Simulation summary

According to r2SCAN+rVV10 with HSE06 band edges, MgBr2(0001) on top of ZrSe2(0001) has a valence offset (film less substrate) of -1.99 eV and a conduction offset (film less substrate) of 2.62 eV. At the r2SCAN+rVV10 with HSE06 band edges level, Bi2GeO5(100) on top of SrTiO3(100) shows a valence offset (film less substrate) of -0.538 eV and a conduction offset (film less substrate) of -0.342 eV. According to r2SCAN+rVV10 with HSE06 band edges, BaMgF4(010) on top of LaScO3(001) has a valence offset (film less substrate) of -3.57 eV and a conduction offset (film less substrate) of 0.0586 eV. According to r2SCAN+rVV10 with HSE06 band edges, P63mc GaN(11-20) on Fd-3m Si(110), fit 3 has a valence offset (film less substrate) of -1.88 eV and a conduction offset (film less substrate) of 0.208 eV. Measurements on the interface of GaN with Si find a valence band offset of 1.8 eV (in size) and a conduction band offset of 0.5 eV (in size). According to r2SCAN+rVV10 with HSE06 band edges, AgCl(100) on top of BeTe(110) has a valence offset (film less substrate) of -2.19 eV and a conduction offset (film less substrate) of -2.21 eV. At the r2SCAN+rVV10 with HSE06 band edges level, rhombohedral CuAlO2(01-12) on top of InP(110) shows a valence offset (film less substrate) of -0.884 eV and a conduction offset (film less substrate) of 1.23 eV. According to r2SCAN+rVV10 with HSE06 band edges, NaCl(110) on top of hexagonal MoTe2(0001) has a valence offset (film less substrate) of -2.33 eV and a conduction offset (film less substrate) of 3.14 eV. At the r2SCAN+rVV10 with HSE06 band edges level, InGaAs2(100) [zincblende (110)] on top of AlGaAs2(112) [zincblende (110)], fit 4 (remark: not checked against measurements) shows a valence offset (film less substrate) of 0.42 eV and a conduction offset (film less substrate) of -0.77 eV. At the HSE06 level, cubic CdS(100) on top of CdGeAs2(100), fit 3 (remark: not checked against measurements) shows a valence offset (film less substrate) of -1.84 eV and a conduction offset (film less substrate) of -0.19 eV. At the r2SCAN+rVV10 with HSE06 band edges level, K2PtCl6(110) on top of CuInSe2(110) shows a valence offset (film less substrate) of -2.20 eV and a conduction offset (film less substrate) of -0.0199 eV. According to r2SCAN+rVV10 with HSE06 band edges, LiCl(100) on top of MgGeP2(001) has a valence offset (film less substrate) of -3.48 eV and a conduction offset (film less substrate) of 2.33 eV. According to r2SCAN+rVV10 with HSE06 band edges, ZnO(11-20) on top of SnWO4(010) has a valence offset (film less substrate) of -0.905 eV and a conduction offset (film less substrate) of -0.162 eV. According to r2SCAN+rVV10 with HSE06 band edges, cubic CsPbBr3(100) on top of SrTiN2(001) has a valence offset (film less substrate) of 0.526 eV and a conduction offset (film less substrate) of -0.368 eV. According to r2SCAN+rVV10 with HSE06 band edges, P42/mnm TiO2(100) on I4/mmm Ba2ZrO4(001) has a valence offset (film less substrate) of -2.21 eV and a conduction offset (film less substrate) of -3.45 eV. At the r2SCAN+rVV10 with HSE06 band edges level, Fm-3m RbCl(110) on R-3m NaInS2(10-14) shows a valence offset (film less substrate) of -1.99 eV and a conduction offset (film less substrate) of 1.50 eV. According to r2SCAN+rVV10 with HSE06 band edges, CsCl(110) on top of BaS3(001) has a valence offset (film less substrate) of -0.216 eV and a conduction offset (film less substrate) of 3.92 eV. At the r2SCAN+rVV10 with HSE06 band edges level, RbTmS2(0001) on top of tetragonal BaTiO3(100), fit 3 (remark: 4f levels left out) shows a valence offset (film less substrate) of 3.00 eV and a conduction offset (film less substrate) of 2.89 eV. At the r2SCAN+rVV10 with HSE06 band edges level, P-4m2 Si3Ge(110) [diamond structure (100)] on I-4 Cu2ZnSnSe4(100) shows a valence offset (film less substrate) of -0.04 eV and a conduction offset (film less substrate) of 0.03 eV. According to r2SCAN+rVV10 with HSE06 band edges, HgF2(110) on top of CuBSe2(101) has a valence offset (film less substrate) of -1.88 eV and a conduction offset (film less substrate) of -1.74 eV. At the r2SCAN+rVV10 with HSE06 band edges level, cubic CdS(100) on top of ZnP2(001) shows a valence offset (film less substrate) of -0.62 eV and a conduction offset (film less substrate) of -0.63 eV. According to r2SCAN+rVV10 with HSE06 band edges, P63mc CdS(0001)A on R3m MoS2(0001) has a valence offset (film less substrate) of -0.15 eV and a conduction offset (film less substrate) of 0.63 eV. According to r2SCAN+rVV10 with HSE06 band edges, BaSiN2(010) on top of SrMg2Bi2(10-11) has a valence offset (film less substrate) of -1.45 eV and a conduction offset (film less substrate) of 2.13 eV. At the r2SCAN+rVV10 with HSE06 band edges level, CaZn2As2(0001) on top of ferroelectric orthorhombic HfO2(100) shows a valence offset (film less substrate) of 4.60 eV and a conduction offset (film less substrate) of -0.23 eV. At the r2SCAN+rVV10 with HSE06 band edges level, KBiS2(11-20) on top of MgTe(10-10) shows a valence offset (film less substrate) of -0.28 eV. At the r2SCAN+rVV10 with HSE06 band edges level, RbTmS2(0001) on top of CaGeN2(110) (remark: 4f levels left out) shows a valence offset (film less substrate) of -1.27 eV and a conduction offset (film less substrate) of -2.10 eV. According to r2SCAN+rVV10 with HSE06 band edges, Pnma SrV2O6(100) on R-3m GeSb2Te4(0001) has a valence offset (film less substrate) of -3.87 eV. According to r2SCAN+rVV10 with HSE06 band edges, Cs2HgO2(001) on top of Ba4Sb2O(001) has a valence offset (film less substrate) of -1.86 eV and a conduction offset (film less substrate) of 0.60 eV.